Computed values

When cadmium lead telluride (CdPb₂Te₃) in P-3m1 is calculated with DFT-PBE, the cell volume V is 197.0 Å³, the number of formula units Z is 1 and the volume per atom is 32.83 Å³.